{"formula": "bcc Fe", "sg": "Im-3m", "xc": "PBEsol+DMFT", "max. long-lived d moment (PM state) [μ_B]": 1.912, "maximum short-time (τ = 0) d-shell moment [μ_B]": 2.426}
{"formula": "SnRu3Ti2", "sg": "P4/mmm, No. 123", "xc": "DFT (r2SCAN)", "R(450 nm) [%]": 60, "R(550 nm) [%]": 54, "R(633 nm) [%]": 55, "R(650 nm) [%]": 55}
{"formula": "rock-salt SrSe", "sg": "Fm-3m", "xc": "r2SCAN+rVV10", "phonon free energy at 50 K [meV atom⁻¹]": 22, "phonon free energy at 100 K [meV atom⁻¹]": 16, "phonon free energy at 200 K [meV atom⁻¹]": -8, "phonon free energy at 298 K [meV atom⁻¹]": -45, "phonon free energy at 600 K [meV atom⁻¹]": -200, "phonon free energy at 1000 K [meV atom⁻¹]": -466}
{"formula": "Mg5B3O9F", "sg": "Pnma, No. 62", "case": "v_O defect, site 8d at 0.01 0.14 0.81, in the growth that favours it most", "xc": "r2SCAN with HSE06 band edges", "remark": "further charges may be stable", "defect formation energy at the valence band maximum (q = +2) [eV]": -5.13, "defect formation energy at the valence band maximum (q = +1) [eV]": -1.08, "defect formation energy at the valence band maximum (q = 0) [eV]": 2.42, "defect formation energy at the valence band maximum (q = -1) [eV]": 9.30, "defect formation energy at the valence band maximum (q = -2) [eV]": 16.58}